| compound | symmetry | case | method | magnetic moment [μB/atom] |
|---|---|---|---|---|
| Tl<sub>3</sub>Sc<sub>3</sub>PaS<sub>8</sub> | R-3m, rhombohedral | - | r2SCAN+rVV10 | 0.00 |
| C<sub>20</sub>H<sub>20</sub>Cl<sub>4</sub>CuN<sub>14</sub> | P-1, triclinic | - | r2SCAN+rVV10 | 0.02 |
| LuCu<sub>6</sub>In<sub>6</sub> | Immm, orthorhombic | - | r²SCAN | 0.00 |
| Ba<sub>4</sub>CrHfMo<sub>2</sub>O<sub>12</sub> | R-3m, rhombohedral | - | r²SCAN | 0.00 |
| Sc<sub>6</sub>MnNi<sub>5</sub> | Pmma, orthorhombic | - | r²SCAN | 0.00 |
| MnPt<sub>9</sub>Ge<sub>2</sub> | P4/mmm, tetragonal | - | r²SCAN | 0.00 |
| BaFeS<sub>2</sub>O<sub>8</sub> | P-3m1, trigonal | -0.75% uniaxial strain parallel to [0001] | r²SCAN | 0.33 |
| AlGe3N5 | P63/mmc | - | r²SCAN | 0.00 |
| ScTi<sub>3</sub>N<sub>4</sub> | Cmmm, orthorhombic | - | r²SCAN | 0.00 |
| Rb3KAu3Br | R-3m | - | r²SCAN | 0.00 |
| BaLa2Mn4As4O2 | I4/mmm | - | r²SCAN | 0.00 |
| NpHBr<sub>2</sub> | P6<sub>3</sub>/mmc, hexagonal | - | r2SCAN+rVV10 | 0.00 |
| Cs<sub>2</sub>InTiI<sub>6</sub> | C2/m, monoclinic | - | r2SCAN+U+rVV10 | 0.00 |
| CrTaO<sub>4</sub> | P2/m, monoclinic | - | r2SCAN+U | 0.00 |
| K<sub>2</sub>Fe<sub>2</sub>O(AsO<sub>4</sub>)<sub>2</sub> | Pnma, orthorhombic | - | r2SCAN+U | 0.00 |
| Co<sub>4</sub>Ni | I4/m, tetragonal | - | PBEsol+SOC | 1.41 |
| Sc<sub>2</sub>Ir<sub>3</sub>Al | Cmmm, orthorhombic | - | GGA-PBEsol | 0.00 |
| Sb<sub>2</sub>(SO<sub>3</sub>)<sub>2</sub>(SO<sub>4</sub>) | C2/c, monoclinic | - | HSEsol | 0.00 |
| La<sub>3</sub>P<sub>2</sub>S | Immm, orthorhombic | - | r2SCAN+rVV10 | 0.00 |
| HfZr<sub>2</sub>Fe<sub>6</sub>Al<sub>3</sub> | Immm, orthorhombic | - | OFR2 | 0.22 |
| Ti3Nb3W2O16 | P-1 | - | optB86b-vdW | 0.00 |
| TiMnTe<sub>4</sub> | P-3m1, trigonal | - | rVV10 | 0.46 |
| Cs2AgNbTe4 | Fddd | - | r2SCAN+rVV10 | 0.00 |
| Sc2MnFeAu8 | I4/mmm | - | DFT-LDA | 0.58 |